Simulation summary

formula  symmetry  functional  isochoric heat capacity (50 K) [J/(mol K)]  isochoric heat capacity (100 K) [J/(mol K)]  isochoric heat capacity (200 K) [J/(mol K)]  isochoric heat capacity (298 K) [J/(mol K)]  isochoric heat capacity (600 K) [J/(mol K)]  isochoric heat capacity (1000 K) [J/(mol K)]  experiment
InO$_{6}$RbSe$_{2}$  Pnma  DFT (r2SCAN)  58  108  164  195  231  242  -
CdCu$_{2}$S$_{2}$SiTe$_{2}$  Fmm2  DFT (r2SCAN)  71.2  126.4  170.4  184.8  195.2  198.4  -
sodium tetrachlorogallate (NaGaCl4)  P2$_{1}$2$_{1}$2$_{1}$  r²SCAN+rVV10  57.6  97.8  129.0  139.2  147.0  148.8  -
Al$_{8}$Fe$_{4}$U  I4/mmm  DFT (r2SCAN)  39  138  250  287  315  321  -
O$_{6}$RuSr$_{3}$  R$\bar{3}$  DFT (r2SCAN)  38  96  172  206  237  245  -
vanadia (V2O5)  C2/m  r²SCAN+rVV10  16.8  49.0  97.3  123.9  156.1  167.3  V2O5 (Pmmn): heat capacity 130.6 J/(mol K) (298.15 K)
KGd2CuS4  Cmcm  DFT (r2SCAN)  60.0  124.0  172.8  186.4  196.0  198.4  -
Se$_{3}$SiTl$_{2}$  P$\bar{1}$  r²SCAN+rVV10  82.2  111.0  132.6  140.4  147.0  148.8  -
stannite Cu2HgSnTe4  -  r²SCAN+rVV10  97.6  157.6  187.2  193.6  198.4  199.2  -
As$_{4}$CdIn$_{2}$Si  I$\bar{4}$2m  r²SCAN+rVV10  67.2  124.8  171.2  185.6  196.0  198.4  -
MgCr2Te4  Fd-3m  r²SCAN+rVV10  60.2  116.2  154.7  165.2  172.2  173.6  -
MgO$_{12}$V$_{3}$Y$_{4}$  P$\bar{1}$  r²SCAN+U  40  136  300  384  464  486  -
Al$_{3}$LaPd$_{2}$  P6/mmm  DFT (r2SCAN)  44.4  92.4  129.0  139.2  147.0  148.8  -
KAu(IO3)4  P1  DFT (r2SCAN)  99  191  293  349  416  436  -
As$_{2}$O$_{7}$V  P2$_{1}$  r²SCAN+U  27  71  137  176  224  239  -
tialite (aluminium titanate) (Al2TiO5)  -  DFT (r2SCAN)  6.4  34.4  96.0  134.4  178.4  191.2  heat capacity 130 J/(mol K) (ceramic, 298 K)
FeGeTa  Pnma  DFT (r2SCAN)  18.3  43.5  63.6  69.3  73.5  74.4  -
aluminium nitride (AlN)  R3m  DFT (r2SCAN)  0.8  5.4  19.0  29.6  43.0  47.2  AlN (P63mc): heat capacity 29.2 J/(mol K)
P$_{2}$Sr$_{2}$Zn  Ibam  r²SCAN+rVV10  38.0  80.5  109.5  117.5  123.0  124.0  -
B$_{2}$BaMgO$_{5}$  P2$_{1}$/c  DFT (r2SCAN)  26.1  62.1  112.5  142.2  189.0  209.7  -
VSb2Se4  C2/m  r²SCAN+rVV10  69.3  126.7  159.6  167.3  172.9  174.3  -
LiClO$_{4}$·H$_{2}$O  C2/c  DFT (r2SCAN)  28.8  63.0  105.3  133.2  176.4  197.1  -
AgCl$_{3}$Cs$_{2}$  Pnma  r²SCAN+rVV10  85.2  123.6  142.2  145.8  148.8  149.4  -
Ba3CrSn2O9  C2/m  r²SCAN+U  52  146  258  308  354  366  -
Ca$_{2}$FeMnO$_{5}$  Pnma  r²SCAN+U  21.6  72.9  144.0  178.2  210.6  219.6  -
Ba$_{3}$Se$_{2}$Te  P$\bar{3}$m1  r²SCAN+rVV10  86.4  128.4  144.0  147.0  148.8  149.4  -
HoS$_{2}$Tl  R$\bar{3}$m  r²SCAN+rVV10  40.4  67.6  88.8  94.4  98.4  99.2  -
lithium cadmium borate (LiCdBO3)  P$\bar{6}$  DFT (r2SCAN)  16.8  40.8  78.0  99.6  129.6  141.6  -
In$_{4}$PdSr  Cmcm  DFT (r2SCAN)  81.6  124.8  142.8  146.4  148.8  149.4  -
BaS$_{3}$Sn$_{2}$  P2$_{1}$/m  r²SCAN+rVV10  58.2  102.6  133.2  141.6  147.6  148.8  -
O$_{6}$Ti$_{2}$W  C2/m  r²SCAN+U  18.0  55.8  128.7  168.3  207.0  217.8  -
AuBiO$_{2}$  P2$_{1}$/m  r²SCAN+rVV10  30.4  51.2  74.0  85.2  95.6  98.0  -